With r²SCAN, we obtain for IrRh3 [Pm-3m] a cell volume (Z = 1) of 55.31 Å³.
Calculations on TaAgCo2 [P4/mmm] with GGA-PBEsol yield a cell volume of 52.38 Å³ and a number of formula units Z of 1.
With revTPSS, we obtain for L12 ScAl$_3$ a cell volume (4 atoms) of 67.80 Å³.
Calculations on Ir1 O2 [P4$_2$/mnm, #136] with vdW-DF2 yield a cell volume (6 atoms) of 69.75 Å³ and a volume per atom of 11.62 Å³.
Calculations on InSnTe2 [R-3m] with r²SCAN yield a cell volume (hexagonal axes, Z = 3) of 375.0 Å³ and a volume per atom of 31.25 Å³.
With r²SCAN, we obtain for In2CF2 [P-3m1] a cell volume (Z = 1) of 65.73 Å³.
Calculations on BaAg(CN)3 [P21/m] with r²SCAN yield a cell volume of 331.8 Å³, a number of atoms in the cell of 16 and a volume per atom of 20.74 Å³.
Calculations on Cs1 F6 K1 Pb1 [P3m1, #156] with SevenNet-0 (machine-learned potential) yield a cell volume of 179.1 Å³, a number of atoms in the cell of 9 and a volume per atom of 19.89 Å³.
With r²SCAN, we obtain for Mg1 Pd5 Te1 [P4/mmm, #123] a cell volume (7 atoms) of 118.6 Å³.
With r²SCAN, we obtain for rock salt PaN a cell volume (Z = 4) of 120.9 Å³.
With AFQMC, we obtain for B1 N1 [F$\bar{4}$3m, #216] a cell volume of 46.96 Å³, a number of formula units Z of 4 and a volume per atom of 5.870 Å³.
Calculations on ZnInAlTe4 [P2/m] with r2SCAN+rVV10 yield a cell volume (Z = 2) of 437.6 Å³ and a volume per atom of 31.26 Å³.
Calculations on Ni1 Pa2 Si3 [P$\bar{6}$m2, #187] with r²SCAN yield a cell volume (6 atoms) of 107.5 Å³.
With r²SCAN, we obtain for Na1 O6 Os1 Pb2 [P2$_1$/c, #14] a cell volume of 272.8 Å³ and a number of formula units Z of 2.
Calculations on Au1 Ni1 Rh4 [P4/mmm, #123] with HISS yield a cell volume of 81.63 Å³ and a number of formula units Z of 1.
With GGA-PBEsol, we obtain for Pd4AlGa3 [Im-3m] a cell volume of 228.3 Å³ and a number of formula units Z of 2.
Calculations on Sb2 Se1 Te2 [R3m, #160] with PET-OMAD-S+D3(BJ) (machine-learned potential) yield a cell volume (hexagonal axes) of 417.7 Å³ and a number of formula units Z of 3.
With PET-OMat-S (machine-learned potential), we obtain for BaSrTi2O6 [Amm2] a cell volume (20 atoms) of 258.7 Å³.
With r²SCAN, we obtain for Rb3KTl2H6 [P-3m1] a cell volume (12 atoms) of 277.2 Å³ and a volume per atom of 23.10 Å³.
With GGA-PBEsol, we obtain for O5 Ta1 V1 [Cmmm, #65] a cell volume of 478.8 Å³ and a number of formula units Z of 4.
With N12, we obtain for CsCd4PAs2 [P4/mmm] a cell volume of 211.7 Å³ and a number of atoms in the cell of 8.
With AM05, we obtain for Al2Si2AsP [Cm] a cell volume of 510.3 Å³ and a number of formula units Z of 4.
With GGA-PBE, we obtain for O3 S1 Zr2 [P4/nmm, #129] a cell volume (Z = 2) of 150.2 Å³ and a volume per atom of 12.52 Å³.
Calculations on V2GaC [R-3m] with GGA-PBEsol yield a cell volume (hexagonal axes, 12 atoms) of 141.7 Å³ and a volume per atom of 11.81 Å³.